Calculated properties

HSE06 gives As4 In2 Mg1 Sn1 (I-42m) (at 2 GPa) a change in volume of -3.282 %.
r2SCAN+D3(BJ) predicts that F6 Ge4 S1 (R3) (at 3 GPa) has a change in volume of -12.14 %.
r2SCAN predicts that N2 Te1 Zr2 (P6_3/mmc) (at 5 GPa) has a change in volume of -3.240 %.
rev-vdW-DF2 predicts that Pt2 S6 V1 (P-3m1) (at 4 GPa) has a change in volume of -7.300 %.
r2SCAN+D3(BJ) predicts that Se2 Zr3 (I4/mmm) (at 4.5 GPa) has a change in volume of -5.478 %.